Calculated properties

Formula & Space group & Functional & Result \\
\hline
YNi9In2 & R-3m, no. 166 & r2SCAN & energy above the hull (EAH) 27 meV/atom; energy of cohesion 4.43 eV/atom; electronic density of states at the Fermi level N(E_F) 0.81 per eV per atom; bare linear specific-heat coefficient γ_b 22.8 mJ/(mol K²); volumetric mass density 8.78 g cm⁻³ \\
Cs4Sc6CCl13 & I41/amd, no. 141 & r²SCAN+rVV10 & energy above the hull (EAH) 0.0 meV/atom; energy of cohesion 4.47 eV/atom; electronic density of states at the Fermi level N(E_F) 0.27 per eV per atom; bare linear specific-heat coefficient γ_b 15.4 mJ/(mol K²); volumetric mass density 3.58 g cm⁻³ \\
BaCaLa2O2F6 & P4mm & r²SCAN, quasi-harmonic to first order, at constant pressure, with the electrons' part, if any & heat capacity at constant pressure at room temperature (r2SCAN) 276 J/(mol K) \\
Pd3Ag & Pmm2, no. 25 & r2SCAN & energy above the hull (EAH) 32 meV/atom; energy of cohesion 3.80 eV/atom; electronic density of states at the Fermi level N(E_F) 1.23 per eV per atom; bare linear specific-heat coefficient γ_b 11.64 mJ/(mol K²); volumetric mass density 11.44 g cm⁻³ \\
Pt4Ni4Ga & I4/mmm, no. 139 & PBEsol+DMFT & electronic specific-heat coefficient γ 50.400 mJ/(mol K²) \\
ordered Ta0.5Nb0.5W & P4/mmm, no. 123 & r2SCAN & energy above the hull (EAH) 23 meV/atom; energy of cohesion 7.65 eV/atom; electronic density of states at the Fermi level N(E_F) 0.70 per eV per atom; bare linear specific-heat coefficient γ_b 3.28 mJ/(mol K²); volumetric mass density 15.86 g cm⁻³; energy of formation including the spin-orbit interaction -0.058 eV/atom \\
CoRu2Ga3 & P4/mmm, no. 123 & r2SCAN & energy above the hull (EAH) 54 meV/atom; energy of cohesion 4.58 eV/atom; electronic density of states at the Fermi level N(E_F) 0.62 per eV per atom; bare linear specific-heat coefficient γ_b 8.70 mJ/(mol K²); volumetric mass density 10.06 g cm⁻³ \\
ordered Ba0.5Ca1.5Ag & C2/m, no. 12 & r2SCAN & energy above the hull (EAH) 57 meV/atom; energy of cohesion 2.50 eV/atom; electronic density of states at the Fermi level N(E_F) 0.75 per eV per atom; bare linear specific-heat coefficient γ_b 5.28 mJ/(mol K²); volumetric mass density 3.72 g cm⁻³ \\